Simulation summary

[PET-OMat-S+D3(BJ) (machine-learned potential)] Cd4SSe2Te (Amm2): volume of the unit cell (16 atoms) = 467.6 Å³
[PET-OMat-S (machine-learned potential)] Fe7Ga (I4/mmm): conventional cell volume = 187.9 Å³, number of formula units Z = 2, volume per atom = 11.74 Å³
[r2SCAN+rVV10] BiMnO2Cl (Cm): volume of the unit cell = 180.6 Å³, number of formula units Z = 2
[DFT-PBEsol] TiPdAgSi (F-43m): unit cell volume = 237.5 Å³, number of formula units Z = 4, volume per atom = 14.84 Å³
[r2SCAN+rVV10] AgCm2Cl8 (C2/m): volume of the conventional unit cell (22 atoms) = 523.8 Å³
[DFT-PBE] CsCl-type RbBr (Pm-3m): volume of the conventional unit cell = 72.93 Å³, number of atoms in the cell = 2
[DFT-PBEsol] LuInO3 (R-3): volume of the unit cell (hexagonal axes, Z = 6) = 394.9 Å³
[MACE-MPA-0 (machine-learned potential)] V5InBC (Imm2): cell volume V = 198.2 Å³, number of atoms in the cell = 16
[DFT (r2SCAN)] MgMnAu2 (Fm-3m): cell volume = 270.7 Å³, number of atoms in the cell = 16
[MACE-MPA-0 (machine-learned potential)] V4O9 (Pnma): conventional cell volume (Z = 4) = 639.4 Å³, volume per atom = 12.30 Å³
[PET-OMAD-S (machine-learned potential)] SrPtP (P-6m2): unit cell volume (Z = 1) = 64.31 Å³, volume per atom = 21.44 Å³
[SevenNet-0 (machine-learned potential)] CrSi2-type TaGe2: cell volume V (Z = 3) = 147.7 Å³
[DFT-PBEsol] Mg4YPt5 (P4/mmm): unit cell volume (Z = 1) = 165.6 Å³
[DFT (r2SCAN)] rock-salt InP (Fm-3m): unit-cell volume (Z = 4) = 165.9 Å³
[DFT (r2SCAN)] Eu4MgSe2Te3 (R3m): unit cell volume (hexagonal axes) = 923.9 Å³, number of formula units Z = 3
[PET-OMat-S (machine-learned potential)] HfZrN2 (P2/m): conventional cell volume = 142.8 Å³, number of formula units Z = 3
[MACE-MPA-0 (machine-learned potential)] Ca4Cu (Pm-3m): conventional cell volume = 185.4 Å³, number of atoms in the cell = 5, volume per atom = 37.08 Å³
[DFT (r2SCAN)] Nd2BeBO2 (Immm): cell volume V (Z = 2) = 181.0 Å³, volume per atom = 15.08 Å³
[rev-vdW-DF2] Mg2Al2Se5 (P-3m1): unit cell volume (9 atoms) = 211.0 Å³, volume per atom = 23.45 Å³
[r2SCAN+rVV10] NiPtSe4 (P2/m): volume of the unit cell (Z = 1) = 116.8 Å³
[MACE-MPA-0 (machine-learned potential)] YLaAl2O6 (P-3m1): unit cell volume = 128.7 Å³, number of atoms in the cell = 10
[DFT (r2SCAN)] SnSi2Se6 (C2/c): volume of the unit cell (Z = 4) = 1011 Å³, volume per atom = 28.09 Å³
[PET-OMAD-S (machine-learned potential)] K (Im-3m): volume of the unit cell = 141.2 Å³, number of atoms in the cell = 2
[r2SCAN+U] MnIn2TeO8 (Cmmm): unit cell volume = 281.8 Å³, number of formula units Z = 2
[DFT-PBEsol] LaTeCl (P4/nmm): cell volume V = 164.4 Å³, number of atoms in the cell = 6, volume per atom = 27.40 Å³
[DFT (r2SCAN)] Y2NiSi2 (C2/m): cell volume V (20 atoms) = 378.0 Å³
[hybrid DFT (HSE06)] Cu3Ge (P63/mmc): cell volume V = 102.1 Å³, number of atoms in the cell = 8
[DFT (r2SCAN)] CaY2ZrO6 (R3): unit cell volume (hexagonal axes) = 420.3 Å³, number of formula units Z = 3
[PET-OMAD-S (machine-learned potential)] Ca3LaS4 (Cmmm): unit cell volume = 365.6 Å³, number of atoms in the cell = 16
[r2SCAN+SOC] BaPd2Ag4 (I4/mmm): cell volume V = 279.9 Å³, number of atoms in the cell = 14
[hybrid DFT (HSE06)] TiS (I41md): unit-cell volume = 115.7 Å³, number of formula units Z = 4, volume per atom = 14.46 Å³
[DFT-PBE] CdHgSTe (P3m1): cell volume = 125.0 Å³, number of formula units Z = 1, volume per atom = 31.26 Å³